Compound  Space group  Functional  Result
Na2Ti6O13  C2/m  rVV10  unit cell volume (Z = 2) 525.8 Å³
Cs2YAsSe  P-6m2  PBE  unit cell volume (5 atoms) 239.8 Å³
Cs2TeBrClF4  No. 14  r²SCAN  volume of the conventional unit cell 1045 Å³; number of atoms in the cell 36; volume per atom 29.02 Å³
Au3PdH  No. 156  r²SCAN  volume of the conventional unit cell (5 atoms) 72.65 Å³